## infinite-layer SrCuO2 (No. 123), at T = 600 K
r²SCAN results
κ_lat: 4.6 W/m·K
lattice thermal conductivity without isotope scattering: 4.6 W/m·K
κL at 100 nm grain size: 3.7 W/m·K
lattice component of thermal diffusivity: 1.5 mm²/s
isochoric heat capacity per unit volume: 3.02 MJ/(m³ K)
heat-capacity-weighted anharmonic linewidth-to-frequency ratio in percent: 5.6